When the ytterbium indium selenide YbIn2Se4 [No. 66] is calculated with r2SCAN with spin–orbit coupling (remark: The undoped crystal's own electrons and holes change the coefficient by 10 μV/K or more up to 10²¹ per cm³ at 300 K, up to 10²¹ at 600 K and up to 10²¹ at 900 K, and the second set's often at heavier doping and lower temperature too. Those values, of which some even have their sign reversed, hang on the overlap, and on giving electrons and holes the same relaxation time. r2SCAN can close a real gap. HSE06 gives these bands a gap of 0.88 eV; The holes are so heavy that they may hop rather than move in bands, which the calculation assumes), the intrinsic σ/τ along the a axis at room temperature is 41 ×10¹⁸ per Ω m s, the intrinsic σ/τ along the a axis at 600 K is 75 ×10¹⁸ per Ω m s, the intrinsic σ/τ along the a axis at 900 K is 95 ×10¹⁸ per Ω m s, the σb/τ (undoped, 300 K) is 3.7 ×10¹⁸ per Ω m s, the σb/τ (undoped, 600 K) is 11 ×10¹⁸ per Ω m s and the σb/τ (undoped, 900 K) is 17 ×10¹⁸ per Ω m s.

When Hf2TeS6 [C2/m] is calculated with HSE06 with spin–orbit coupling, the intrinsic conductivity normalised by the scattering time τ along the axis of highest σ at 900 K is 0.00044 ×10¹⁸ per Ω m s, the undoped electrical conductivity over relaxation time along the second principal axis at 900 K is 0.00023 ×10¹⁸ per Ω m s and the σ3/τ (undoped, 900 K) is 4.9e-05 ×10¹⁸ per Ω m s.

When rhombohedral AgBiSe2 [No. 166] is calculated with r2SCAN with spin–orbit coupling (remark: The undoped crystal's own electrons and holes change the coefficient by 10 μV/K or more up to 10¹⁸ per cm³ at 300 K, up to 10¹⁹ at 600 K and up to 10²⁰ at 900 K, and the second set's often at heavier doping and lower temperature too. Those values hang on the gap, and on giving electrons and holes the same relaxation time. r2SCAN usually makes a gap too narrow. HSE06 gives these bands a gap of 0.38 eV), the intrinsic σ/τ at room temperature is 0.038 ×10¹⁸ per Ω m s, the intrinsic σ/τ at 600 K is 1.2 ×10¹⁸ per Ω m s and the intrinsic σ/τ at 900 K is 4.8 ×10¹⁸ per Ω m s.

We ran HSE06 with spin–orbit coupling on the yttrium palladium arsenide YPdAs [No. 62] and found that its intrinsic σ/τ along the a axis at room temperature is 0.71 ×10¹⁸ per Ω m s, its intrinsic σ/τ along the a axis at 600 K is 2.0 ×10¹⁸ per Ω m s, its intrinsic σ/τ along the a axis at 900 K is 3.6 ×10¹⁸ per Ω m s, its σb/τ (undoped, 300 K) is 5.0 ×10¹⁸ per Ω m s, its σb/τ (undoped, 600 K) is 13 ×10¹⁸ per Ω m s and its σb/τ (undoped, 900 K) is 21 ×10¹⁸ per Ω m s.

When the silver palladium oxide Ag2PdO2 [No. 71] is calculated with r2SCAN with spin–orbit coupling (remark: The undoped crystal's own electrons and holes change the coefficient by 10 μV/K or more up to 10¹⁸ per cm³ at 300 K, up to 10²⁰ at 600 K and up to 10²⁰ at 900 K, and the second set's often at heavier doping and lower temperature too. Those values, of which some even have their sign reversed, hang on the gap, and on giving electrons and holes the same relaxation time. r2SCAN usually makes a gap too narrow. HSE06 gives these bands a gap of 1.10 eV), the intrinsic σ/τ along the a axis at room temperature is 0.040 ×10¹⁸ per Ω m s, the intrinsic σ/τ along the a axis at 600 K is 1.2 ×10¹⁸ per Ω m s, the intrinsic σ/τ along the a axis at 900 K is 4.8 ×10¹⁸ per Ω m s, the σb/τ (undoped, 300 K) is 0.025 ×10¹⁸ per Ω m s, the σb/τ (undoped, 600 K) is 0.85 ×10¹⁸ per Ω m s and the σb/τ (undoped, 900 K) is 3.7 ×10¹⁸ per Ω m s.

We ran HSE06 on the thallium dysprosium telluride TlDyTe2 [No. 166] and found that its intrinsic σ/τ along the a axis at 600 K is 0.00081 ×10¹⁸ per Ω m s, its intrinsic σ/τ along the a axis at 900 K is 0.030 ×10¹⁸ per Ω m s, its undoped electrical conductivity over relaxation time along the c axis at 600 K is 0.00084 ×10¹⁸ per Ω m s and its undoped electrical conductivity over relaxation time along the c axis at 900 K is 0.030 ×10¹⁸ per Ω m s.

When KTiPSe5 [C2/m] is calculated with r2SCAN with spin–orbit coupling (remark: The undoped crystal's own electrons and holes change the coefficient by 10 μV/K or more up to 10¹⁹ per cm³ at 900 K, and the second set's often at heavier doping and lower temperature too. Those values hang on the gap, and on giving electrons and holes the same relaxation time. r2SCAN usually makes a gap too narrow. HSE06 gives these bands a gap of 1.63 eV), the intrinsic σ/τ at 600 K is 0.00041 ×10¹⁸ per Ω m s and the intrinsic σ/τ at 900 K is 0.017 ×10¹⁸ per Ω m s.

When Ge2SeS [R3m] is calculated with HSE06 with spin–orbit coupling, the intrinsic σ/τ along the a axis at room temperature is 9.2e-06 ×10¹⁸ per Ω m s, the intrinsic σ/τ along the a axis at 600 K is 0.014 ×10¹⁸ per Ω m s, the intrinsic σ/τ along the a axis at 900 K is 0.20 ×10¹⁸ per Ω m s, the undoped electrical conductivity over relaxation time along the c axis at 600 K is 0.026 ×10¹⁸ per Ω m s and the undoped electrical conductivity over relaxation time along the c axis at 900 K is 0.36 ×10¹⁸ per Ω m s.

When the gold chloride AuCl [No. 141] is calculated with r2SCAN with spin–orbit coupling, the intrinsic σ/τ along the a axis at 900 K is 0.00049 ×10¹⁸ per Ω m s and the undoped electrical conductivity over relaxation time along the c axis at 900 K is 0.00076 ×10¹⁸ per Ω m s.

When CaAl2Si2-type BaMg2As2 is calculated with HSE06 with spin–orbit coupling, the intrinsic σ/τ at 900 K is 0.00065 ×10¹⁸ per Ω m s.

When the gold tin arsenide AuSn2As3 [No. 9] is calculated with HSE06 with spin–orbit coupling, the intrinsic conductivity normalised by the scattering time τ along the axis of highest σ at room temperature is 15 ×10¹⁸ per Ω m s, the intrinsic conductivity normalised by the scattering time τ along the axis of highest σ at 600 K is 22 ×10¹⁸ per Ω m s, the intrinsic conductivity normalised by the scattering time τ along the axis of highest σ at 900 K is 31 ×10¹⁸ per Ω m s, the undoped electrical conductivity over relaxation time along the second principal axis at room temperature is 6.4 ×10¹⁸ per Ω m s, the undoped electrical conductivity over relaxation time along the second principal axis at 600 K is 11 ×10¹⁸ per Ω m s and the undoped electrical conductivity over relaxation time along the second principal axis at 900 K is 16 ×10¹⁸ per Ω m s.

We ran r2SCAN with spin–orbit coupling on MgHgTe2 [I-42d] and found that its intrinsic σ/τ along the a axis at 600 K is 0.00014 ×10¹⁸ per Ω m s, its intrinsic σ/τ along the a axis at 900 K is 0.0074 ×10¹⁸ per Ω m s, its undoped electrical conductivity over relaxation time along the c axis at 600 K is 0.00013 ×10¹⁸ per Ω m s and its undoped electrical conductivity over relaxation time along the c axis at 900 K is 0.0070 ×10¹⁸ per Ω m s.

We ran HSE06 with spin–orbit coupling on ordered Ba0.5Sr0.5As3 [No. 8] and found that its intrinsic conductivity normalised by the scattering time τ along the axis of highest σ at room temperature is 1.7 ×10¹⁸ per Ω m s, its intrinsic conductivity normalised by the scattering time τ along the axis of highest σ at 600 K is 7.4 ×10¹⁸ per Ω m s, its intrinsic conductivity normalised by the scattering time τ along the axis of highest σ at 900 K is 15 ×10¹⁸ per Ω m s, its undoped electrical conductivity over relaxation time along the second principal axis at room temperature is 0.62 ×10¹⁸ per Ω m s, its undoped electrical conductivity over relaxation time along the second principal axis at 600 K is 2.9 ×10¹⁸ per Ω m s and its undoped electrical conductivity over relaxation time along the second principal axis at 900 K is 6.1 ×10¹⁸ per Ω m s.

When CdC6O4Cl2·3H2O [No. 15] is calculated with r2SCAN with spin–orbit coupling (remark: The undoped crystal's own electrons and holes change the coefficient by 10 μV/K or more up to 10¹⁸ per cm³ at 900 K, and the second set's often at heavier doping and lower temperature too. Those values hang on the gap, and on giving electrons and holes the same relaxation time. r2SCAN usually makes a gap too narrow. HSE06 gives these bands a gap of 2.11 eV; The holes are so heavy that they may hop rather than move in bands, which the calculation assumes), the intrinsic σ/τ at 900 K is 0.0015 ×10¹⁸ per Ω m s.

We ran HSE06 with spin–orbit coupling on LaMg3As3 [P63/mmc] and found that its intrinsic σ/τ along the a axis at 600 K is 0.00011 ×10¹⁸ per Ω m s and its intrinsic σ/τ along the a axis at 900 K is 0.010 ×10¹⁸ per Ω m s.

We ran HSE06 with spin–orbit coupling on the ruthenium bromide RuBr3 [No. 59] and found that its intrinsic σ/τ along the a axis at 600 K is 0.00094 ×10¹⁸ per Ω m s, its intrinsic σ/τ along the a axis at 900 K is 0.051 ×10¹⁸ per Ω m s, its undoped electrical conductivity over relaxation time along the c axis at 600 K is 0.00024 ×10¹⁸ per Ω m s and its undoped electrical conductivity over relaxation time along the c axis at 900 K is 0.011 ×10¹⁸ per Ω m s.